Calculated properties

La6AsSe2S3 (C2/m, monoclinic); r2SCAN+rVV10; CIE 1976 lightness: 45; CIELAB a*: 10; yellowness (b*): -14; chroma C*: 17
HfTiSi (P-62m, hexagonal); r2SCAN meta-GGA; average volume per atom: 17.1 A^3/atom
Ti8Nb2CrSb5 (I422); r2SCAN meta-GGA; DOS(EF): 0.81 per eV per atom
Pb4SnTeS4 (R3m); r2SCAN meta-GGA; r2SCAN Eg w/o SOC: 0.49 eV